* Mn3O(SeO3)3 in C2/m: r2SCAN+U logarithmic derivative of the magnetic moment with respect to volume 0.11, bulk modulus −V(∂P/∂V) 40.1 GPa
* WAlGe in Fdd2: r²SCAN C44 63.7 GPa, C55 123 GPa, C66 102 GPa
* cubic Cu6 O8 Sc1 in Fm$\bar{3}$m: r²SCAN plasma frequency ω$_p$ 0.99 eV, rms band velocity at the Fermi level 2.22 ×10⁵ m/s, ρλ 122 ×10⁻¹⁶ Ω m², spin polarization P of the electric current -49 %
* La12Ni6In in Im-3: r²SCAN reflectance (λ = 450 nm) 53 %, reflectance (λ = 550 nm) 57 %, reflectance (λ = 633 nm) 60 %, reflectance (λ = 650 nm) 61 %
* monoclinic Ir2 Mg1 Rh1 Sb3 Ta1 V1 in Cm: r²SCAN mean atomic volume 19.4 Å³/atom
* La2B4O9 in P-1, at 300 K: r²SCAN 100 × F$_{cubic}$/F$_{harmonic}$ at classical thermal displacements 12, percentage of the inverse lifetime of heat-carrying phonons due to four-phonon collisions 3, wave-like tunneling share of κ$_L$ in percent 6
* orthorhombic Al1 N1 O1 Zn1 in Pmc2$_1$: r²SCAN a-axis CTE at room temperature 3.3 ppm/K, linear thermal expansion coefficient α$_b$ at room temperature 7.9 ppm/K, α$_c$(300 K) 3.9 ppm/K
* tetragonal O6 Ra2 U1 Y1 in I4/m: r2SCAN+U shifted to the HSE06 gap n(0) 1.99, ε$_∞$ 3.96, RI at 589 nm 2.03, birefringence in the long-wavelength limit 0.007, birefringence at 589 nm 0.007, Abbe's number 40
* tetragonal Ca1 Rh1 Y1 in I4mm: r2SCAN+rVV10 perceptual lightness L* 76, a* coordinate in CIELAB color space 4, b* value 10, CIELAB chroma C* 11
* monoclinic Cr1 Nd1 O1 S2 in C2/m: r²SCAN C11 186 GPa, C12 74.2 GPa, C13 69.8 GPa, C22 203 GPa, C23 75.5 GPa, C33 217 GPa
* I-42d ZnSnAs2(110) on I-42d CuInSe2(110): r2SCAN+rVV10 (remark: not checked against measurements) valence band offset ΔE$_v$ (positive if lower in CuInSe$_2$) 0.01 eV, conduction band offset ΔE$_c$ (positive if lower in CuInSe$_2$) 0.28 eV
* rhombohedral ordered Sn$_{2.5}$Si$_{0.5}$N$_4$ in R$\bar{3}$m, on the lattice of Sn5GeN8: AM05 (remark: doubtful: the gap is so narrow that the bands may be inverted) effective mass of electrons 0.11 mₑ